DFT results

When the a-Si0.9Sc0.1O1.95/GaN interface is calculated with r2SCAN with hybrid band edges (remark: a learned potential made the glass), the hole barrier is 2.041 eV. When Ti3Ta on amorphous HfSiO4 is calculated with r2SCAN with HSE06 band edges (remark: a learned potential made the glass; doubtful), the hole barrier is 4.625 eV. We ran r2SCAN with hybrid band edges on the a-La0.9Zr0.1O0.94N0.4/GaN interface (remark: a learned potential made the glass) and found that its hole barrier is -0.625 eV. We ran r2SCAN with hybrid band edges on the a-La0.8Al0.2O1.29N0.14/GaN interface (remark: a learned potential made the glass) and found that its hole barrier is -0.653 eV.